[PET-MAD-S 1.6 (machine-learned potential)] intermetallic Ta2Al [No. 140]: unit cell volume (Z = 4) = 204.3 Å³
[r²SCAN] CaBO3H [No. 14]: cell volume V (Z = 4) = 253.9 Å³
[PBEsol+D3(BJ)] A7 P: volume of the conventional unit cell (hexagonal axes, 6 atoms) = 83.19 Å³
[GFN1-xTB (tight binding)] 2H-SiGe: volume of the conventional unit cell = 92.63 Å³, number of formula units Z = 2
[MACE-MPA-0 (machine-learned potential)] SnSi2O6 [No. 5]: cell volume V = 268.1 Å³, number of atoms in the cell = 18
[HISS] strontium manganese oxide SrMnO3 [No. 167] (remark: not the ground state; doubtful): unit cell volume (hexagonal axes, Z = 6) = 320.2 Å³
[r2SCANh] hafnium oxide HfO2 [No. 29]: volume of the conventional unit cell (Z = 4) = 132.8 Å³
[PBE0] cristobalite-type BPO4 [No. 82]: conventional cell volume (Z = 2) = 128.4 Å³
[HSE06] zinc tantalum vanadium oxide Zn6Ta3VO16 [No. 8]: unit cell volume (Z = 2) = 625.9 Å³
[SevenNet-0 (machine-learned potential)] MgTe [F-43m]: conventional cell volume = 276.0 Å³, number of formula units Z = 4, volume per atom = 34.51 Å³
[PBE] ordered Hf0.5Ti0.5O2 [No. 11]: cell volume V (12 atoms) = 131.6 Å³
[PBEsol] Mg2SbPO6 [No. 63]: unit cell volume (Z = 4) = 485.8 Å³
[SOGGA] yttrium scandium telluride YScTe [No. 129]: volume of the unit cell (6 atoms) = 143.6 Å³
[r²SCAN] Ge5Si11 [No. 1]: unit cell volume = 668.5 Å³, number of formula units Z = 2, volume per atom = 20.89 Å³
[PBEsol] ordered Hf0.5Zr0.5 [No. 187]: volume of the unit cell (2 atoms) = 44.09 Å³
[r²SCAN] cesium yttrium manganese chloride CsYMnCl6 [No. 162]: unit cell volume (Z = 2) = 561.3 Å³, volume per atom = 31.18 Å³
[PBE] rubidium silver vanadium oxide Rb2AgVO4 [No. 70]: unit-cell volume = 1391 Å³, number of formula units Z = 8
[HSE06] Ca3SbIBr2 [No. 123]: cell volume = 239.8 Å³, number of atoms in the cell = 7, volume per atom = 34.26 Å³
[LDA] sodium calcium selenide Na2CaSe2 [No. 72]: unit cell volume (Z = 4) = 570.0 Å³
[GFN1-xTB (tight binding)] AlInPAs [No. 156]: cell volume V = 94.40 Å³, number of formula units Z = 1
[r2SCAN+rVV10] benitoite-type TiBaGe3O9: unit cell volume = 407.4 Å³, number of formula units Z = 2
[PET-OMAD-S (machine-learned potential)] rock salt LaAs [No. 225]: unit cell volume = 231.3 Å³, number of formula units Z = 4
[r2SCAN+rVV10] C6H18I2N2Pd [No. 12]: cell volume V (Z = 2) = 658.4 Å³, volume per atom = 11.35 Å³
[r²SCAN] SrZr2SnS6 [Pmn21]: unit cell volume (20 atoms) = 469.0 Å³